Bi3TeBr7 (P3)
functional: HSE06+D3
heat of formation: -0.68 eV/atom

K2V4O11 (C2/m)
functional: r2SCAN+rVV10
heat of formation: -2.55 eV/atom

RbCuO2 (Cmcm), gap: HSE06
functional: the Bethe-Salpeter equation (on r2SCAN's bands)
BSE-calculated electron–hole binding energy of the lowest-lying spin-singlet exciton: 2.225 eV
energy of the first bright exciton relative to the lowest singlet exciton: 1418 meV
offset above S_1 of the lowest singlet exciton that is not optically dark: 680 meV
total oscillator strength of the lowest bright exciton: 8.28 per nm³
oscillator strength f of the lowest-energy bright exciton, maximized over light polarization: 24.8 per nm³
energy of the lowest singlet exciton relative to the lowest triplet: 614.1 meV

TiFeB (P-62m)
functional: r²SCAN
heat of formation: -0.59 eV/atom

BaNiSi(101) surface (Pnma), spin-paired calculation
functional: r²SCAN
E_vac − E_F: 2.09 eV

WSi (Pm-3m)
functional: PW91
volume: 14.4 Å³ per atom

Ba2AlSbO6 (Fm-3m)
functional: HSE06
calculated band gap: 3.27 eV

Zr2SiSb3 (P-4m2)
functional: PBEsol
room-temperature resistivity: 26.7 μΩ cm

CeIr3As (P4mm)
functional: PBE
volume: 18.3 Å³ per atom

Nb4Si2CN (P-3m1), on the lattice of Nb4Al2CN
functional: r²SCAN
calculated band gap: 0.00 eV

PbGeF6 (R-3m)
functional: r²SCAN
mass per unit volume: 6.40 g/cm³
energy above the convex hull of competing phases: -76 meV atom⁻¹
cohesive energy E_c: 4.18 eV/atom

Hf2NbTi3C6 (C2/m)
functional: MACE-MPA-0 (machine-learned potential)
lowest optical phonon frequency at Γ (imaginary shown as negative): 126.2 cm^-1

GaSc3O6 (R-3), 12 GPa
functional: r²SCAN
lowest optical phonon frequency at Γ (imaginary shown as negative): 191.7 cm^-1
orientationally averaged electronic relative permittivity ε_r,∞: 4.211
orientationally averaged refractive index in the long-wavelength limit: 2.052
birefringence Δn (n_e − n_o): -0.109

Ni (Fm-3m)
functional: r²SCAN
net spin moment: 0.73 μB per atom
observed: saturation moment per atom = 0.62 μB (0 K)

stishovite (SiO2) (P42/mnm), (001) surface plane, 6.7 Å thick layer
functional: r2SCAN+D4
remark: doubtful: it includes the strain energy of another functional's geometry
γ_surf: 3.36 J m⁻²
observed: SiO2 (amorphous): mean surface energy = 0.259 J/m² (296 K, surface in air, HF solution calorimetry)

Sr2NH (R-3m)
functional: r²SCAN
calculated minimum vertical gap between the valence and conduction bands: 2.11 eV